In2Al6Sb5As3 (space group P3m1) was studied in PET-OMAD-S (machine-learned potential), where its unit-cell volume equals 447.9 Å³ and its number of formula units Z equals 1.

Within PET-OMat-S (machine-learned potential), gadolinium nickelate (GdNiO3) (space group #167) is found to have a volume of the unit cell (hexagonal axes) of 330.8 Å³, a number of atoms in the cell of 30 and a volume per atom of 11.03 Å³.

Mg2Cr5C3 (space group #11) was studied in DFT-r2SCAN, where its unit cell volume equals 925.6 Å³ and its number of atoms in the cell equals 80.

Within DFT-PBEsol, ordered Hf0.75Ti0.25S2 (space group #166) is found to have a cell volume V (hexagonal axes) of 762.8 Å³ and a number of atoms in the cell of 36.

Sc2FeCu (space group #225) was studied in DFT-r2SCAN, where its unit-cell volume equals 263.0 Å³ and its number of atoms in the cell equals 16.

Within PET-OMAD-S (machine-learned potential), cubic Laves phase HfV2 is found to have a unit cell volume of 376.1 Å³, a number of formula units Z of 8 and a volume per atom of 15.67 Å³.

Rb3MoBr6 (space group #14) was studied in r2SCAN+U+rVV10, where its volume of the unit cell (Z = 2) equals 714.4 Å³ and its volume per atom equals 35.72 Å³.

Within DFT-r2SCAN, CrCo4Al5 (space group #123) is found to have a conventional cell volume of 120.7 Å³, a number of atoms in the cell of 10 and a volume per atom of 12.07 Å³.

NpNi4Zn (space group #216) was studied in DFT-r2SCAN, where its volume of the conventional unit cell equals 321.6 Å³ and its number of formula units Z equals 4.

Within DFT-PBEsol, SrNiSi2 (space group #63) is found to have a cell volume of 285.4 Å³, a number of formula units Z of 4 and a volume per atom of 17.84 Å³.

RbAlP2Se7 (space group C2) was studied in r2SCAN+rVV10, where its unit cell volume (Z = 2) equals 610.5 Å³ and its volume per atom equals 27.75 Å³.

Within MACE-MPA-0 (machine-learned potential), Zr2HfSiO8 (space group #65) is found to have a unit cell volume (Z = 2) of 281.4 Å³.